{"formula": "Y₄FeGa₁₂", "sg": "Im3̄m", "xc": "r²SCAN", "heat capacity at constant volume (50 K) [J/(mol K)]": 141, "heat capacity at constant volume (100 K) [J/(mol K)]": 299, "heat capacity at constant volume (200 K) [J/(mol K)]": 386, "heat capacity at constant volume (298 K) [J/(mol K)]": 406, "heat capacity at constant volume (600 K) [J/(mol K)]": 420, "heat capacity at constant volume (1000 K) [J/(mol K)]": 422}
{"formula": "Pd2Au3In2", "sg": "C2/m", "xc": "r²SCAN", "ΔE_hull [meV atom⁻¹]": 15, "cohesion energy [eV per atom]": 3.66, "N(E_F) [per eV per atom]": 0.28, "unrenormalised electronic heat capacity coefficient [mJ/(mol K²)]": 4.55, "theoretical density [g/cm³]": 13.93, "SOC-corrected formation energy [eV per atom]": -0.340}
{"formula": "Ca₂ZrTiSi₂O₁₀", "sg": "P1̄", "xc": "r2SCAN, quasi-harmonic to first order, at constant pressure, with the electrons' part, if any", "r2SCAN isobaric heat capacity at room temperature [J/(mol K)]": 283}
{"formula": "CdGeO3 ilmenite", "sg": "R-3", "xc": "r²SCAN", "phonon entropy S_ph(50 K) [J/(mol K)]": 7.0, "phonon entropy S_ph(100 K) [J/(mol K)]": 25.0, "phonon entropy S_ph(200 K) [J/(mol K)]": 63.0, "phonon entropy S_ph(298 K) [J/(mol K)]": 97.0, "phonon entropy S_ph(600 K) [J/(mol K)]": 171.0, "phonon entropy S_ph(1000 K) [J/(mol K)]": 232.0}
{"formula": "vaterite LuBO3", "sg": "C2/c", "xc": "r2SCAN, harmonic", "ratio of the frequencies just above and just below the lowest phonon gap in r2SCAN (1 for a gapless spectrum)": 1.03, "r2SCAN ZPE [meV atom⁻¹]": 94.6, "phonon entropy at 298 K calculated with r2SCAN [J/(mol K)]": 76.5}
{"formula": "Li₅ReN₄", "sg": "Pmmn", "xc": "r²SCAN", "heat capacity at constant volume (50 K) [J/(mol K)]": 14, "heat capacity at constant volume (100 K) [J/(mol K)]": 50, "heat capacity at constant volume (200 K) [J/(mol K)]": 128, "heat capacity at constant volume (298 K) [J/(mol K)]": 174, "heat capacity at constant volume (600 K) [J/(mol K)]": 225, "heat capacity at constant volume (1000 K) [J/(mol K)]": 240}
{"formula": "Mo₂Ni₉Zn", "sg": "P4/mmm", "xc": "r²SCAN", "ΔE_hull [meV atom⁻¹]": 68, "cohesion energy [eV per atom]": 4.57, "N(E_F) [per eV per atom]": 0.96, "unrenormalised electronic heat capacity coefficient [mJ/(mol K²)]": 27.1, "theoretical density [g/cm³]": 9.53}
{"formula": "TaGeAs", "sg": "P4/nmm", "xc": "r²SCAN", "ΔE_hull [meV atom⁻¹]": 33, "cohesion energy [eV per atom]": 5.29, "N(E_F) [per eV per atom]": 0.26, "unrenormalised electronic heat capacity coefficient [mJ/(mol K²)]": 1.83, "theoretical density [g/cm³]": 10.74, "SOC-corrected formation energy [eV per atom]": -0.388}
{"formula": "Zn₂Cr₂O₇", "sg": "C2/c", "xc": "r2SCAN+U", "heat capacity at constant volume (50 K) [J/(mol K)]": 42, "heat capacity at constant volume (100 K) [J/(mol K)]": 98, "heat capacity at constant volume (200 K) [J/(mol K)]": 170, "heat capacity at constant volume (298 K) [J/(mol K)]": 209, "heat capacity at constant volume (600 K) [J/(mol K)]": 252, "heat capacity at constant volume (1000 K) [J/(mol K)]": 266}
{"formula": "RbLa₉Ir₄O₂₄", "sg": "I4/m", "xc": "r²SCAN", "phonon entropy S_ph(50 K) [J/(mol K)]": 95, "phonon entropy S_ph(100 K) [J/(mol K)]": 289, "phonon entropy S_ph(200 K) [J/(mol K)]": 650, "phonon entropy S_ph(298 K) [J/(mol K)]": 935, "phonon entropy S_ph(600 K) [J/(mol K)]": 1528, "phonon entropy S_ph(1000 K) [J/(mol K)]": 1995}
{"formula": "Ni₃Sn₄ with 3/9 substitution of Ni atoms by Cu and 6/12 substitution of Sn atoms by Sb", "xc": "r²SCAN", "remark": "it fails the test of stability", "relative volume of formation [%]": -12.86, "enthalpy of formation [eV/atom]": -0.1053, "ΔE vs. competing phases [eV/atom]": 0.0710}
{"formula": "La2NiGe", "sg": "P21/m", "xc": "r²SCAN", "ΔE_hull [meV atom⁻¹]": 73, "cohesion energy [eV per atom]": 4.71, "N(E_F) [per eV per atom]": 0.77, "unrenormalised electronic heat capacity coefficient [mJ/(mol K²)]": 7.24, "theoretical density [g/cm³]": 6.62}
{"formula": "MnCo₃Sb₁₂", "sg": "R3̄", "xc": "r²SCAN", "ΔE_hull [meV atom⁻¹]": 29, "cohesion energy [eV per atom]": 3.10, "N(E_F) [per eV per atom]": 0.18, "unrenormalised electronic heat capacity coefficient [mJ/(mol K²)]": 6.7, "theoretical density [g/cm³]": 7.33, "SOC-corrected formation energy [eV per atom]": -0.104}
{"formula": "LaMgAuP₂", "sg": "P3m1", "xc": "r²SCAN", "heat capacity at constant volume (50 K) [J/(mol K)]": 39.5, "heat capacity at constant volume (100 K) [J/(mol K)]": 75.0, "heat capacity at constant volume (200 K) [J/(mol K)]": 106.0, "heat capacity at constant volume (298 K) [J/(mol K)]": 115.5, "heat capacity at constant volume (600 K) [J/(mol K)]": 122.5, "heat capacity at constant volume (1000 K) [J/(mol K)]": 124.0}
{"formula": "CaCu₂Al₉", "sg": "I4₁/amd", "xc": "r²SCAN", "ΔE_hull [meV atom⁻¹]": 67, "cohesion energy [eV per atom]": 3.66, "N(E_F) [per eV per atom]": 0.39, "unrenormalised electronic heat capacity coefficient [mJ/(mol K²)]": 10.9, "theoretical density [g/cm³]": 3.40}
{"formula": "VSn₃S₇Se", "sg": "P3m1", "case": "ε_biax = -3% in the (0001) plane", "xc": "PBEsol+DMFT", "Sommerfeld coefficient γ [mJ/(mol K²)]": 43.39}